{"compound": "α-AlF3", "space_group": "R-3c, #167", "method": "LDA", "remark": "doubtful: it relaxed to a cell whose proportions differ from the given one's by over 8%", "volume of the unit cell (hexagonal axes, 24 atoms) [Å³]": 233.0}
{"compound": "zinc-blende InN", "method": "r2SCAN+rVV10", "volume of the unit cell (Z = 4) [Å³]": 123.8}
{"compound": "CoFeIr2Zr2", "space_group": "C2/m, #12", "method": "MACE-MPA-0 (machine-learned potential)", "volume of the unit cell [Å³]": 188.2, "number of formula units Z": 2, "volume per atom [Å³]": 15.68}
{"compound": "OsAc2LiO6", "space_group": "P2_1/c, #14", "method": "r2SCAN", "volume of the unit cell (20 atoms) [Å³]": 257.4, "volume per atom [Å³]": 12.87}
{"compound": "InO", "space_group": "P41212", "method": "MACE-MPA-0+D3(BJ) (machine-learned potential)", "volume of the unit cell [Å³]": 361.6, "number of atoms in the cell": 16}
{"compound": "Hf3WS4Se4", "space_group": "R3m, #160", "method": "PBEsol", "volume of the unit cell (hexagonal axes) [Å³]": 787.4, "number of atoms in the cell": 36}
{"compound": "TeMoO6", "space_group": "P4/mmm, #123", "method": "PET-OMat-S (machine-learned potential)", "volume of the unit cell (8 atoms) [Å³]": 111.0, "volume per atom [Å³]": 13.87}
{"compound": "CaO", "method": "SevenNet-l3i5 (machine-learned potential)", "volume of the unit cell [Å³]": 113.5, "number of formula units Z": 4}
{"compound": "SnSiS4", "space_group": "I-4, #82", "method": "r2SCAN+rVV10", "volume of the unit cell (12 atoms) [Å³]": 293.6}
{"compound": "TaVO5", "space_group": "C2/c, #15", "method": "PBEsol", "volume of the unit cell [Å³]": 412.6, "number of atoms in the cell": 28}
{"compound": "TiV2O6", "space_group": "Amm2", "method": "r2SCAN+U", "volume of the unit cell (Z = 4) [Å³]": 362.9}
{"compound": "BiAgBa", "space_group": "P6_3/mmc, #194", "method": "HSE06", "volume of the unit cell (Z = 2) [Å³]": 201.7, "volume per atom [Å³]": 33.62}